| Formula | Symmetry | Method | Remark | Result |
|---|---|---|---|---|
| NaLaCrOsO₆ | P2₁ | r2SCAN+U | - | net moment per formula unit 0.00 μB |
| Gd₂MgZrO₆ | Ibca | HSE06 hybrid DFT | - | magnetic moment 0.00 μB per formula unit |
| Rb₃Ni₃PtO₈ | R3̄c | r2SCAN+U | the magnetic order is undecided | total spin moment 3.0 μB per formula unit |
| NdCuAl₃ | I4mm | r2SCAN meta-GGA | 4f moments left out | total spin moment 0.00 μB/formula unit |
| NbCo₃ | P6₃mc | BLYP | - | net magnetic moment 2.2 μB per formula unit |
| CaCu5-type LaNi₅ | P6/mmm | r2SCAN meta-GGA | - | magnetic moment per formula unit 1.73 μB |
| YPd2Al3 | P6/mmm | r2SCAN meta-GGA | - | total spin moment 0.00 μB/formula unit |
| Co3Zn2C | P4332 | DFT (PBE) | another spin order may be lower | magnetic moment 1.48 μB/formula unit |
| Mg₂B₃N₃Te₂ | P321 | HSE06+D3 | - | total magnetic moment 0.00 μB/formula unit |
| Nd3CuO | Cmcm | r2SCAN meta-GGA | 4f moments left out | total magnetic moment per formula unit 0.27 μB |
| Ra₂SrTe₆ | I422 | r2SCAN+rVV10 | - | net moment per formula unit 0.00 μB |
| KLi₅Nb₆O₁₂ | R3̄m | r2SCAN meta-GGA | - | magnetic moment 0.00 μB per formula unit |
| NaOsSiO₅ | C2/c | r2SCAN meta-GGA | - | net moment 0.00 μB/formula unit |
| La₂ZnO₄ | P4₂/ncm | r2SCAN meta-GGA | - | magnetic moment per formula unit 0.00 μB |
| AlZr4N3 | P63/mmc | r2SCAN meta-GGA | - | net moment 0.00 μB/formula unit |
| PaBN | Cmcm | r2SCAN meta-GGA | - | net moment per formula unit 0.00 μB |